Q: What does r²SCAN give for YMgSi (space group P-62m)?
A: The states at the Fermi level is 0.39 per eV per atom.

Q: What does r²SCAN give for La2Pd4Ga3 (space group Cmce)?
A: The states at the Fermi level is 0.64 per eV per atom.

Task: estimate the r²SCAN result for Ge4La2PdPt (space group Amm2, No. 38).
Answer: states at the Fermi level 0.33 per eV per atom

Q: What does r²SCAN give for C4Ca2Co (space group Ibam, No. 72)?
A: The states at the Fermi level is 0.098 per eV per atom.

Task: estimate the r²SCAN result for IrPd3Y4 (space group Pmm2, No. 25).
Answer: states at the Fermi level 0.67 per eV per atom

Q: What does r²SCAN give for BiRu6Y12 (space group Im-3, No. 204)?
A: The states at the Fermi level is 0.78 per eV per atom.

Task: estimate the r2SCAN+rVV10 result for Ba4CuPd (space group P2/m, No. 10).
Answer: states at the Fermi level 0.76 per eV per atom

Q: What does r²SCAN give for Ba2InSn8 (space group P-1, No. 2)?
A: The states at the Fermi level is 0.34 per eV per atom.

Task: estimate the r²SCAN result for Au3La2Sn6 (space group I4mm, No. 107).
Answer: states at the Fermi level 0.42 per eV per atom

Task: estimate the r²SCAN result for AuLa2Si3Zn4 (space group P-4m2, No. 115).
Answer: states at the Fermi level 0.22 per eV per atom

Q: What does r²SCAN give for La8PtSn2 (space group C2/m, No. 12)?
A: The states at the Fermi level is 0.92 per eV per atom.

Q: What does r²SCAN give for TaTi2W6 (space group C2/m, No. 12)?
A: The states at the Fermi level is 0.85 per eV per atom.

Q: What does r²SCAN give for La3P4Pt4 (space group Immm, No. 71)?
A: The states at the Fermi level is 0.33 per eV per atom.

Task: estimate the r²SCAN result for MgMnPt2 (space group Cmmm).
Answer: states at the Fermi level 0.26 per eV per atom

Task: estimate the r²SCAN result for Au4Ba7P (space group Cm, No. 8).
Answer: states at the Fermi level 0.74 per eV per atom

Q: What does r²SCAN give for CrCuS4Ti (space group Imma, No. 74)?
A: The states at the Fermi level is 0.029 per eV per atom.